{"compound": "antiperovskite Na3OI", "method": "r2SCAN", "formation energy [eV/atom]": -1.43}
{"compound": "RuMgP", "space_group": "Pnma", "method": "r2SCAN", "formation energy [eV/atom]": -0.69}
{"compound": "CoSiN2", "space_group": "P6_3/mmc", "method": "RPA@r2SCAN", "formation energy [eV/atom]": 0.34}
{"compound": "AmK6O6", "space_group": "R-3", "method": "r2SCAN", "formation energy [eV/atom]": -1.80}
{"compound": "PbCo4Sc5", "space_group": "P4/mmm", "method": "HSE06", "remark": "doubtful: it relaxed to a cell whose proportions differ from the given one's by over 8%", "formation energy [eV/atom]": -0.49}
{"compound": "Bi2CdCs4", "space_group": "R-3m", "method": "r2SCAN+rVV10", "formation energy [eV/atom]": -0.51}
{"compound": "zinc aluminum telluride", "space_group": "Fd-3m", "method": "PBEsol", "formation energy [eV/atom]": -0.37}
{"compound": "Fe3Se", "space_group": "P4/nmm", "method": "r2SCAN", "formation energy [eV/atom]": -0.08}
{"compound": "YSm2LiTe5", "space_group": "Cmc2_1", "method": "r2SCAN+rVV10", "formation energy [eV/atom]": -1.60}
{"compound": "Ta2Hf", "space_group": "P-6m2", "method": "HSE06", "formation energy [eV/atom]": 0.26}
{"compound": "PtV3", "space_group": "Pm-3m", "method": "PBEsol", "formation energy [eV/atom]": -0.24}
{"compound": "AlCa2LiSi2", "space_group": "P2_1/m", "method": "r2SCAN", "formation energy [eV/atom]": -0.50}
{"compound": "HfLaBa2O6", "space_group": "C2/m", "method": "HSE06", "formation energy [eV/atom]": -2.96}
{"compound": "Al2SrTe4", "space_group": "I4/m", "method": "r2SCAN+rVV10", "formation energy [eV/atom]": -0.92}
{"compound": "CuAu3S2", "space_group": "I4_1/amd", "method": "PET-MAD-S 1.6 (machine-learned potential)", "formation energy [eV/atom]": -0.06}
{"compound": "CdTl3Rb3Br8", "space_group": "R-3m", "method": "r2SCAN+rVV10", "formation energy [eV/atom]": -1.35}
{"compound": "GaAl2B2P5", "space_group": "Cm", "method": "MS1", "formation energy [eV/atom]": -0.42}
{"compound": "Zn2O2F4", "space_group": "C2/m", "method": "r2SCAN+rVV10", "formation energy [eV/atom]": -1.91}
{"compound": "FeNaSe3", "space_group": "R-3", "method": "PBEsol", "formation energy [eV/atom]": -0.41}
{"compound": "KLaBr4", "space_group": "P4/mmm", "method": "BEEF-vdW", "formation energy [eV/atom]": -2.12}
{"compound": "CaAu2F8", "space_group": "P4/mcc", "method": "r2SCAN", "formation energy [eV/atom]": -2.07}
{"compound": "C10H17NO3", "space_group": "P21", "method": "r2SCAN+rVV10", "formation energy [eV/atom]": -0.29}
{"compound": "Zr3TaSe8", "space_group": "R-3m", "method": "r2SCAN+rVV10", "formation energy [eV/atom]": -1.38}
{"compound": "RuCoLa2Ge2", "space_group": "P-4m2", "method": "r2SCAN", "formation energy [eV/atom]": -0.64}